DFT results

zincblende aluminum arsenide (F-43m) | DFT-PBE | unit-cell volume (8 atoms) 188.9 Å³
Sc2GeO2 (I4/mmm) | DFT-r2SCAN | unit-cell volume (10 atoms) 159.5 Å³ | volume per atom 15.95 Å³
Ta2PtS6 (Cc) | r2SCAN+rVV10 | unit-cell volume 1465 Å³ | number of atoms in the cell 72
MgZnGe2As4 (I-4) | DFT-HSE06 | unit-cell volume 380.0 Å³ | number of atoms in the cell 16